Calculations on rhombohedral RuMn3Cu3CaO12 in No. 148 with r2SCAN+U yield a Cu quadrupolar coupling constant CQ (absolute value) of 49.8 MHz, a highest Cu NQR frequency of 25.0 MHz, a manganese electric field gradient (Vzz) of 3.52 ×10²¹ V/m², a ηQ(Mn) of 0.34, a Mn quadrupolar coupling constant CQ (absolute value) of 28.1 MHz and a highest Mn NQR frequency of 8.25 MHz.

Calculations on monoclinic GaInCu2Te2Se2 in No. 5 with r2SCAN+rVV10 yield a Ga quadrupolar coupling constant CQ (absolute value) of 5.81 MHz, a highest Ga NQR frequency of 2.90 MHz, a tellurium electric field gradient (Vzz) of -26.1 ×10²¹ V/m², a ηQ(Te) of 0.80, a selenium electric field gradient (Vzz) of -16.3 ×10²¹ V/m² and a ηQ(Se) of 0.57.

With DFT (r2SCAN), we obtain for tetragonal Cu2ZrSc3 in No. 123 a Cu quadrupolar coupling constant CQ (absolute value) of 2.93 MHz and a highest Cu NQR frequency of 1.47 MHz.

With DFT (r2SCAN), we obtain for CeGa2Al2 in I4/mmm an Al quadrupolar coupling constant CQ (absolute value) of 4.35 MHz and a highest Al NQR frequency of 1.31 MHz.

Calculations on ScAu8Ga2 in C2/m with DFT (r2SCAN) yield a Ga quadrupolar coupling constant CQ (absolute value) of 22.5 MHz and a highest Ga NQR frequency of 11.8 MHz.

With DFT (r2SCAN), we obtain for orthorhombic PdSrBaSi3 in No. 69 a Sr quadrupolar coupling constant CQ (absolute value) of 28.6 MHz, a highest Sr NQR frequency of 4.77 MHz, a palladium electric field gradient (Vzz) of 14.2 ×10²¹ V/m², a ηQ(Pd) of 0.14, a Pd quadrupolar coupling constant CQ (absolute value) of 227 MHz and a highest Pd NQR frequency of 67.9 MHz.

Calculations on CsRb2EuF6 in C2/m with DFT (r2SCAN) yield a Rb quadrupolar coupling constant CQ (absolute value) of 11.5 MHz and a highest Rb NQR frequency of 6.64 MHz.

Calculations on monoclinic H2SO4 in No. 15 with r2SCAN+rVV10 yield a S quadrupolar coupling constant CQ (absolute value) of 9.06 MHz and a highest S NQR frequency of 4.83 MHz.

Calculations on orthorhombic RhCaSrP in No. 38 with DFT (r2SCAN) yield a Ca quadrupolar coupling constant CQ (absolute value) of 1.63 MHz, a highest Ca NQR frequency of 0.342 MHz, a rhodium electric field gradient (Vzz) of -21.4 ×10²¹ V/m², a ηQ(Rh) of 0.05, a phosphorus electric field gradient (Vzz) of 1.80 ×10²¹ V/m² and a ηQ(P) of 0.29.

Calculations on Ga2BiAs in R3m with r2SCAN+rVV10 yield an As quadrupolar coupling constant CQ (absolute value) of 32.7 MHz and a highest As NQR frequency of 16.4 MHz.

With r2SCAN+U, we obtain for KNaUBr6 in P-31c a Na quadrupolar coupling constant CQ (absolute value) of 0.183 MHz, a highest Na NQR frequency of 0.092 MHz, a bromine electric field gradient (Vzz) of 9.43 ×10²¹ V/m², a ηQ(Br) of 0.51, a Br quadrupolar coupling constant CQ (absolute value) of 70.4 MHz and a highest Br NQR frequency of 36.7 MHz.

With DFT (r2SCAN), we obtain for tetragonal In2Pt9Mg in No. 123 an In quadrupolar coupling constant CQ (absolute value) of 10.5 MHz and a highest In NQR frequency of 1.74 MHz.

With DFT (r2SCAN), we obtain for 3R-ScCuO2 a Sc quadrupolar coupling constant CQ (absolute value) of 20.2 MHz, a highest Sc NQR frequency of 4.33 MHz, an oxygen electric field gradient (Vzz) of 4.17 ×10²¹ V/m², a ηQ(O) of 0.00, an O quadrupolar coupling constant CQ (absolute value) of 2.58 MHz and a highest O NQR frequency of 0.775 MHz.

With DFT (r2SCAN), we obtain for tetragonal AlAg2MgLa in No. 119 an Al quadrupolar coupling constant CQ (absolute value) of 3.80 MHz and a highest Al NQR frequency of 1.14 MHz.

Calculations on rhombohedral Tl2KAsI6 in No. 146 with r2SCAN+rVV10 yield an As quadrupolar coupling constant CQ (absolute value) of 2.76 MHz and a highest As NQR frequency of 1.38 MHz.

With DFT (r2SCAN), we obtain for orthorhombic Pd2MgSi in No. 62 a Pd quadrupolar coupling constant CQ (absolute value) of 77.6 MHz, a highest Pd NQR frequency of 21.2 MHz, a silicon electric field gradient (Vzz) of 1.83 ×10²¹ V/m² and a ηQ(Si) of 0.67.

Calculations on tetragonal MgSrAsF in No. 129 with DFT (r2SCAN) yield a Mg quadrupolar coupling constant CQ (absolute value) of 0.919 MHz, a highest Mg NQR frequency of 0.276 MHz, an arsenic electric field gradient (Vzz) of 0.47 ×10²¹ V/m², a ηQ(As) of 0.00, an As quadrupolar coupling constant CQ (absolute value) of 3.53 MHz and a highest As NQR frequency of 1.77 MHz.

Calculations on monoclinic NbScO4 in No. 12 with DFT (r2SCAN) yield a Nb quadrupolar coupling constant CQ (absolute value) of 14.7 MHz and a highest Nb NQR frequency of 2.30 MHz.

Calculations on orthorhombic CaSr5Ba2 in No. 55 with DFT (r2SCAN) yield a Ca quadrupolar coupling constant CQ (absolute value) of 0.635 MHz and a highest Ca NQR frequency of 0.132 MHz.

Calculations on tetragonal KRbH2Cl4 in No. 97 with DFT (r2SCAN) yield a K quadrupolar coupling constant CQ (absolute value) of 0.388 MHz, a highest K NQR frequency of 0.194 MHz, a hydrogen electric field gradient (Vzz) of 0.53 ×10²¹ V/m², a ηQ(H) of 0.01, a H quadrupolar coupling constant CQ (absolute value) of 0.037 MHz and a highest H NQR frequency of 0.028 MHz.

Calculations on rhombohedral ZnPd2NiSc4 in No. 166 with DFT (r2SCAN) yield a Pd quadrupolar coupling constant CQ (absolute value) of 3.02 MHz, a highest Pd NQR frequency of 0.906 MHz, a zinc electric field gradient (Vzz) of -0.92 ×10²¹ V/m², a ηQ(Zn) of 0.00, a Zn quadrupolar coupling constant CQ (absolute value) of 2.72 MHz and a highest Zn NQR frequency of 0.816 MHz.

With r2SCAN+U, we obtain for tetragonal spinel Cr2NiO4 a Cr quadrupolar coupling constant CQ (absolute value) of 5.85 MHz, a highest Cr NQR frequency of 2.97 MHz, an oxygen electric field gradient (Vzz) of 2.17 ×10²¹ V/m², a ηQ(O) of 0.31, an O quadrupolar coupling constant CQ (absolute value) of 1.34 MHz and a highest O NQR frequency of 0.395 MHz.

With r2SCAN+rVV10, we obtain for Ca2PdGa in R3m a Ga quadrupolar coupling constant CQ (absolute value) of 44.8 MHz and a highest Ga NQR frequency of 22.4 MHz.

With DFT (r2SCAN), we obtain for tetragonal InZnNb2 in No. 139 a Zn quadrupolar coupling constant CQ (absolute value) of 18.5 MHz, a highest Zn NQR frequency of 5.55 MHz, an indium electric field gradient (Vzz) of -15.0 ×10²¹ V/m², a ηQ(In) of 0.00, an In quadrupolar coupling constant CQ (absolute value) of 280 MHz and a highest In NQR frequency of 46.7 MHz.